Ac$_2$ZnGe [Fm$\bar{3}$m] | PET-OMat-S (machine-learned potential) | volume of the conventional unit cell 472.7 Å³ | number of formula units Z 4 | volume per atom 29.54 Å³
Ca3Ti2O7 [I4/mmm] | r²SCAN | volume of the conventional unit cell 287.5 Å³ | number of formula units Z 2
GeSb2SeTe3 [Imm2] | GGA-PBE | volume of the conventional unit cell 452.3 Å³ | number of atoms in the cell 14
RuIr [P$\bar{6}$m2] | MACE-MPA-0 (machine-learned potential) | volume of the conventional unit cell 28.20 Å³ | number of formula units Z 1 | volume per atom 14.10 Å³